Simulation summary

Q: What does PET-OMat-S (machine-learned potential) give for Ga5PAs3Sb (space group R3m) (+1.5% uniaxial strain along [11-20])?
A: The energy relative to the unstrained cell is 1.502 meV/atom and the uniaxial stress, positive in tension is 1.307 GPa.

Q: What does r2SCAN+U give for RaCeMn2O5 (space group P4/mmm)?
A: The states at the Fermi level is 0.36 per eV per atom.

Q: What does SevenNet-l3i5 (machine-learned potential) give for Zr2MoPt (space group Fm-3m)?
A: The lowest optical phonon at the zone centre (negative if imaginary) is 76.14 cm⁻¹.

Q: What does r2SCAN+rVV10 with HSE06 band edges give for a Br_Se center in GaSe (space group P-6m2) (site 2g at 0 0 0.35)?
A: The zero phonon line (hole capture at charge 0) is 1.18 eV, the relaxation energy (hole capture at charge 0) is 0.68 eV, the mean phonon energy (hole capture at charge 0) is 15 meV, the lower bound on the Huang Rhys factor (hole capture at charge 0) is 45.9, the classical barrier to nonradiative capture (hole capture at charge 0) is 0.09 eV and the emission peak if radiative (hole capture at charge 0) is 0.50 eV.

Task: estimate the r2SCAN result for RhCu4Zn5 (space group P4/mmm) (remark: metallic, and in good metals electrons carry most of the heat).
Answer: bulk over shear modulus 2.91, longitudinal sound speed 4.83 km/s, transverse sound speed 2.35 km/s, mean sound speed 2.64 km/s, Debye temperature 337 K and minimum lattice thermal conductivity 0.98 W/(m K)

Task: estimate the r2SCAN result for Na2BaPu2O7 (space group I4/mmm).
Answer: nearest neighbours (Pu–O) 2.00 Å, nearest neighbours (Na–O) 2.31 Å and nearest neighbours (Ba–O) 2.93 Å

Q: What does OFR2 give for TaNbGa (space group I4mm)?
A: The reflectance at 589 nm is 52.10 %, the refractive index at 589 nm is 3.553, the extinction coefficient at 589 nm is 2.990, the refractive index at 193 nm is 1.791 and the extinction coefficient at 193 nm is 2.949.

Q: What does r2SCAN give for SrLa2Sn2 (space group P4/mbm)?
A: The reflectance (450 nm) is 44 %, the reflectance (550 nm) is 47 %, the reflectance (633 nm) is 49 % and the reflectance (650 nm) is 51 %.

Q: What does r2SCAN+D3(BJ) give for a two-dimensional structure of VSnS4 (space group Pmn21) (1 layer)?
A: The cleavage energy is 0.35 J/m².

Task: estimate the r2SCAN+rVV10 result for Rb3LaSc2Se6 (space group C2/m).
Answer: electron mass (along b) 0.66 m_e, electron mass (at 4° from the normal to the bc plane) 0.72 m_e and electron mass (at 4° from c) 1.0 m_e

Q: What does r2SCAN with HSE06 band edges give for a V_Ta center in KTaS5 (space group P21/c) (site 4e at 0.04 0.07 0.74) (remark: further charges may be stable)?
A: The emission width at 300 K (electron capture at charge +1) is 0.49 eV.

Task: estimate the r2SCAN result for CaIrSi2 (space group Cmcm).
Answer: shear modulus 41.2 GPa, Young's modulus 110 GPa, Poisson ratio 0.34, density 6.55 g/cm³, hydrostatic bulk modulus 112 GPa and universal anisotropy index 0.42